When ScAlSi2 (P-3m1) is calculated with r2SCAN meta-GGA, the cell volume (Z = 2) is 142.5 Å³ and the volume per atom is 17.81 Å³.
When B2 ScCd (Pm-3m) is calculated with DFT (PBEsol), the cell volume is 42.34 Å³ and the number of atoms in the cell is 2.
When InNiVBr<sub>6</sub> (indium nickel vanadium bromide) (P312, #149) is calculated with HISS (remark: not the ground state), the cell volume is 242.7 Å³ and the number of atoms in the cell is 9.
When SnTaGe2 (Pmc21) is calculated with OFR2, the cell volume (Z = 2) is 173.8 Å³.
When ScHBr (R-3m) is calculated with r²SCAN+rVV10, the cell volume (hexagonal axes, 18 atoms) is 306.5 Å³.
We ran DFT (PBE) on anti-CdCl2-type diyttrium carbide and found that its cell volume (hexagonal axes) is 207.5 Å³ and its number of atoms in the cell is 9.
When wakefieldite (yttrium orthovanadate) is calculated with TM, the cell volume (24 atoms) is 320.6 Å³ and the volume per atom is 13.36 Å³.
When Zn<sub>2</sub>NH<sub>2</sub>F<sub>3</sub> (P2<sub>1</sub>, #4) is calculated with HSE06 hybrid DFT, the cell volume is 247.7 Å³, the number of formula units Z is 2 and the volume per atom is 15.48 Å³.
When potassium cuprate(III) (C2/m, #12) is calculated with r²SCAN+U, the cell volume (Z = 2) is 117.5 Å³.
When C<sub>2</sub>I<sub>4</sub>O<sub>2</sub>Pt<sub>2</sub> (C2/c, #15) is calculated with r²SCAN+D3(BJ), the cell volume is 1156 Å³ and the number of formula units Z is 4.
When tetragonal STO (I4/mcm, #140) is calculated with DFT (PBEsol), the cell volume is 235.4 Å³, the number of atoms in the cell is 20 and the volume per atom is 11.77 Å³.
When intermetallic Ni<sub>2</sub>PtAl<sub>3</sub> (Cmmm, #65) is calculated with r²SCAN+rVV10, the cell volume is 151.3 Å³ and the number of formula units Z is 2.